Fe<sub>2</sub>InTa (#225) / MACE-MPA-0 (machine-learned potential) / lowest zone-centre optic mode frequency (negative when imaginary) 147.0 cm-1
BaMgO<sub>2</sub> (#152) / SevenNet-0 (machine-learned potential) / lowest zone-centre optic mode frequency (negative when imaginary) 78.93 cm-1
W3MoS2Se6 (P3m1), +1.5% biaxial strain in the (0001) plane / GFN1-xTB (tight binding) (remark: doubtful: it relaxed to a cell whose proportions differ from the given one's by over 8%) / lowest zone-centre optic mode frequency (negative when imaginary) 14.07 cm-1
inverse spinel MgGa2O4 (Imma) / DFT-PBEsol / lowest zone-centre optic mode frequency (negative when imaginary) 139.2 cm-1 / lattice thermal conductivity (κ<sub>xx</sub> + κ<sub>yy</sub> + κ<sub>zz</sub>)/3 at 300 K 26.56 W/m-K / mean phonon thermal conductivity κ<sub>ph</sub> at 300 K, excluding phonon-isotope scattering 26.97 W/m-K; vs measured: MgGa2O4 (spinel, Fd-3m): thermal conductivity = 16.26 W/(m K) (single crystal, 298 K)
RuPtGa2 (P4/mmm) / PET-MAD-S 1.6 (machine-learned potential) / lowest zone-centre optic mode frequency (negative when imaginary) 111.0 cm-1
O<sub>8</sub>Sc<sub>4</sub>Ti (#12), +0.75% biaxial strain in the (010) plane / DFT-PBEsol / lowest zone-centre optic mode frequency (negative when imaginary) -186.5 cm-1 / mean electronic dielectric constant ε<sub>∞</sub> 4.845 / isotropically averaged refractive index n(λ → ∞) 2.201
ordered AuInS<sub>1.5</sub>Se<sub>0.5</sub> (#5) / DFT-PBEsol / lowest zone-centre optic mode frequency (negative when imaginary) 43.26 cm-1
ordered Al<sub>0.25</sub>Ga<sub>0.75</sub>S (#5) / DFT-PBEsol / lowest zone-centre optic mode frequency (negative when imaginary) -83.36 cm-1 / mean electronic dielectric constant ε<sub>∞</sub> 8.531 / isotropically averaged refractive index n(λ → ∞) 2.921
C (Fd-3m), +1.2% biaxial strain in the (110) plane / DFT-r2SCAN / lowest zone-centre optic mode frequency (negative when imaginary) 1277 cm-1 / lattice thermal conductivity (κ<sub>xx</sub> + κ<sub>yy</sub> + κ<sub>zz</sub>)/3 at 300 K 2097 W/m-K / mean phonon thermal conductivity κ<sub>ph</sub> at 300 K, excluding phonon-isotope scattering 3016 W/m-K; vs measured: unstrained C (diamond, Fd-3m): thermal conductivity = 2000 W/(m K) (type I)
NaCl-type MgSe, +4.5% biaxial strain in the (110) plane, other dimensions held / DFT-PBEsol / lowest zone-centre optic mode frequency (negative when imaginary) 105.7 cm-1 / mean electronic dielectric constant ε<sub>∞</sub> 6.861 / isotropically averaged refractive index n(λ → ∞) 2.619; vs measured: unstrained MgSe (rock salt, Fm-3m): refractive index = 2.44 (at 589 nm); unstrained MgSe (rock-salt, Fm-3m): electronic permittivity = 5.95
ordered MgSn<sub>0.5</sub>Si<sub>0.5</sub>P<sub>2</sub> (#82) / rVV10 / lowest zone-centre optic mode frequency (negative when imaginary) 103.0 cm-1
AuIn<sub>2</sub>Rh (#123) / SevenNet-0 (machine-learned potential) / lowest zone-centre optic mode frequency (negative when imaginary) 12.68 cm-1